| compound | space group | functional | remark | result |
|---|---|---|---|---|
| Ga3InAsSb2P | Pm | PET-OMAD-S (machine-learned potential) | - | unit-cell volume 208.5 Å³; number of atoms in the cell 8; volume per atom 26.06 Å³ |
| SrSnO2 | P21/m | PET-OMAD-S (machine-learned potential) | - | unit-cell volume (Z = 2) 160.5 Å³; volume per atom 20.06 Å³ |
| Y6Bi17CrO36 | P1 | r2SCAN | - | unit-cell volume (60 atoms) 1018 Å³ |
| Sc2Pb2CP2 | P-6m2 | PBE | - | unit-cell volume 158.0 Å³; number of atoms in the cell 7 |
| Na2Ag3F4Br | Cm | PBEsol | - | unit-cell volume (20 atoms) 321.3 Å³ |
| Mn2FeOsSi8 | I4/mmm | HSE06 | - | unit-cell volume 311.3 Å³; number of atoms in the cell 24; volume per atom 12.97 Å³ |
| IrNiO4 | P2/c | PBEsol | doubtful | unit-cell volume (12 atoms) 114.7 Å³ |
| HgGa2O4 | Fd-3m | r2SCAN | - | unit-cell volume 656.9 Å³; number of atoms in the cell 56 |
| Fe(CO3)2 | P-3 | r2SCAN+U+rVV10 | - | unit-cell volume 92.16 Å³; number of atoms in the cell 9; volume per atom 10.24 Å³ |
| K3Ni2F7 | I4/mmm | r2SCAN+U | - | unit-cell volume (24 atoms) 338.9 Å³ |
| layered perovskite Sr2MoO4 | I4/mmm | r2SCAN+rVV10 | - | unit-cell volume 196.6 Å³; number of formula units Z 2 |
| LaCdSi | Cmcm | r2SCAN+rVV10 | - | unit-cell volume (Z = 4) 297.4 Å³; volume per atom 24.79 Å³ |